Ti5Al2C3(0001)/AlN(10-10) Schottky contact, lattice match 4; r2SCAN+rVV10 with HSE06 band edges (remark: this method failed a lab check: a barrier's change between two metals on one substrate); Ec − EF at the interface 2.34 eV; EF − Ev at the interface 3.30 eV
MoSi2(001)/Ag2O(110) Schottky contact; r2SCAN+rVV10 with HSE06 band edges (remark: this method failed a lab check: a barrier's change between two metals on one substrate); Ec − EF at the interface -0.02 eV; EF − Ev at the interface 1.05 eV
TmIn3(111)/rhombohedral CuAlO2(11-20) Schottky contact, lattice match 3; r2SCAN+rVV10 with HSE06 band edges (remark: this method failed a lab check: a barrier's change between two metals on one substrate; 4f levels left out); Ec − EF at the interface 1.53 eV; EF − Ev at the interface 1.97 eV
interfacial tin impurity on silicon lattice sites, TiSi(001) on Si(111), 1.95 x 10^14 cm^-2; DFT-HSE06 (remark: an idealized interface; the same calculation in r2SCAN failed its lab check); electron SBH 0.30 eV; barrier height for hole injection from the contact 0.85 eV
Dy(10-10)/TlAlF4(001) Schottky contact; r2SCAN+rVV10 with HSE06 band edges (remark: this method failed a lab check: a barrier's change between two metals on one substrate; 4f levels left out); Ec − EF at the interface 0.41 eV; EF − Ev at the interface 4.86 eV
Pb(111) on top of scheelite-type PbWO4(101); r2SCAN+rVV10 with HSE06 band edges; Ec − EF at the interface 1.78 eV
4H-SiC channel with an a-Be2Ta2O7 dielectric; r2SCAN with hybrid band edges (remark: a learned potential made the glass; this method failed a lab check: barrier for electrons); electron tunneling barrier 0.335 eV
GaN channel with an a-Al0.8La0.2O1.5 dielectric; r2SCAN with hybrid band edges (remark: a learned potential made the glass; this method failed a lab check: barrier for electrons); electron tunneling barrier 2.34 eV
Bi2Ru2O7(111)/hexagonal BN(0001) Schottky contact; r2SCAN+rVV10 with HSE06 band edges (remark: this method failed a lab check: a barrier's change between two metals on one substrate); Ec − EF at the interface 2.27 eV; EF − Ev at the interface 3.25 eV
ScGa contact to ZnTe(001); r2SCAN with HSE06 band edges (remark: this method failed its lab check); Ec − EF at the interface 1.04 eV; EF − Ev at the interface 0.92 eV
PrMg(100)/Ag2ZnSnS4(001) Schottky contact; r2SCAN+rVV10 with HSE06 band edges (remark: this method failed a lab check: a barrier's change between two metals on one substrate; 4f levels left out); Ec − EF at the interface 0.43 eV; EF − Ev at the interface 0.89 eV
MgIn on ZnO(10-10); r2SCAN with HSE06 band edges (remark: this method failed its lab check); Ec − EF at the interface -0.08 eV; EF − Ev at the interface 2.58 eV